Computed values

| crystal | symmetry | method | remark | result |
|---|---|---|---|---|
| MnNa5O4 | Pmn2_1 | r2SCAN+U | - | elastic constant (C11) 111 GPa; elastic constant (C12) 42.2 GPa; elastic constant (C13) 32.5 GPa; elastic constant (C22) 108 GPa; elastic constant (C23) 40.6 GPa; elastic constant (C33) 88.3 GPa |
| Zr2S | P-3m1 | PET-OMAD-S (machine-learned potential) | without LO-TO splitting | highest zone-center phonon 370 cm-1 |